- Pb2ZrSnO6 in I4mm, -0.5% biaxial strain in the (001) plane: HSE03 calculated direct band gap 3.630 eV
- AlBP2 in P-4m2, #115, -2.25% biaxial strain in the (110) plane: PBE0@PBE calculated direct band gap 1.822 eV
- zinc-blende GaAs in F-43m, -0.8% biaxial strain in the (001) plane: PW91 (remark: doubtful: the gap is so narrow that the bands may be crossed or inverted) calculated direct band gap 0.039 eV [measured: unstrained GaAs (zincblende, F-43m): band gap 1.42 eV (298 K)]
- LiBC in P63/mmc, #194, +1% uniaxial strain along [1-100], other dimensions held: HSE06@PBE calculated direct band gap 1.942 eV